{"compound": "Ba2Mg2Zn15", "space_group": "R-3m", "method": "r2SCAN meta-GGA", "unscreened plasma energy of free electrons [eV]": 3.78, "lowest plasmon [eV]": 11.12, "plasmonic quality −ε1/ε2 at 633 nm": 0.70, "sunlight absorbed by an opaque piece [%]": 26, "daylight through a 10 nm film [%]": 15, "width of hyperbolic range [eV]": 0.00}
{"compound": "La6PtTe2", "space_group": "P-62m", "method": "r²SCAN+rVV10", "nearest neighbours (La–Pt) [Å]": 2.98, "nearest neighbours (La–Te) [Å]": 3.36}
{"compound": "SrGeV2O8", "space_group": "P-3", "method": "DFT (PBEsol)", "energy of formation [eV per atom]": -2.4}
{"compound": "P63/mmc Cr2AlC(0001) on P63/mmc BN(0001)", "method": "r²SCAN+rVV10", "shortest distance across [Å]": 2.10, "interface dipole [eV]": 1.40}
{"compound": "LaY6Ni3", "space_group": "Cmc21", "method": "r2SCAN meta-GGA", "states at the Fermi level per eV per atom of its element (La 5d)": 0.77, "states at the Fermi level per eV per atom of its element (La 4f)": 0.12, "states at the Fermi level per eV per atom of its element (Y 4d)": 0.75, "states at the Fermi level per eV per atom of its element (Ni 3d)": 0.30}
{"compound": "Nd2Be2SiO7", "space_group": "P-421m", "method": "r2SCAN meta-GGA", "powder d [pm/V]": 0.46, "largest d with pump and harmonic polarised alike [pm/V]": 0.63, "Miller ratio [pm/V]": 0.030}
{"compound": "SrAu2O4", "space_group": "I41/a", "system": "conduction electrons", "method": "HSE06 with spin–orbit coupling", "Seebeck coefficient at 600 K (doping 1e+18 per cm³) [μV/K]": -722, "Seebeck coefficient at 600 K (doping 1e+19 per cm³) [μV/K]": -524, "Seebeck coefficient at 600 K (doping 1e+20 per cm³) [μV/K]": -326, "Seebeck coefficient at 600 K (doping 1e+21 per cm³) [μV/K]": -135}
{"compound": "Sm3MnAlS7", "space_group": "P63", "system": "at 600 K", "method": "r2SCAN meta-GGA", "cubic forces at classical thermal displacements percent of harmonic": 25, "four phonon percent of heat carrying phonons scattering": 8, "tunnelling percent of conductivity": 27}
{"compound": "Mg14CdZnO16", "space_group": "Pmmm", "method": "GW (G₀W₀@r²SCAN)", "quasiparticle weight at valence top": 0.80, "quasiparticle weight at conduction bottom": 0.85, "computed band gap with spin-orbit coupling [eV]": 5.06}
{"compound": "Al2NP", "space_group": "R3m", "system": "-1.5% biaxial strain in the (0001) plane", "method": "DFT-LDA", "energy relative to the unstrained cell [meV/atom]": 4.527, "mean in-plane stress, positive in tension [GPa]": -3.441}
{"compound": "ordered ZnSe0.2S0.8", "space_group": "I-4m2", "system": "point defect V_S, site 4f at 0 0.5 0.65, in the growth that favours it most", "method": "r²SCAN with HSE06 band edges", "formation energy with Fermi level in mid gap [eV]": 2.10}
{"compound": "Rb2PuI4Cl2", "space_group": "P-1", "method": "r²SCAN+rVV10 shifted to the HSE06 gap", "refractive index at 589 nm (at 38° from b)": 1.97, "refractive index at 589 nm (at 32° from a)": 2.05, "refractive index at 589 nm (at 54° from c)": 2.45}
{"compound": "C2N2Se", "space_group": "Cmce", "system": "at 4 GPa", "method": "DFT-LDA", "computed smallest direct gap [eV]": 2.532}
{"compound": "Cu2CdGeTeS3", "space_group": "Cm", "method": "HSE06 hybrid DFT", "computed band gap [eV]": 1.2}
{"compound": "CoPtCu6", "space_group": "P-6m2", "method": "PBEsol+SOC", "computed band gap [eV]": 0.0}
{"compound": "La8InAl7O24", "space_group": "Pm-3m", "method": "r2SCAN meta-GGA", "gap slope with pressure [meV/GPa]": 10.8, "computed gap slope with log volume [eV]": -2.21, "hydrostatic bulk modulus [GPa]": 204}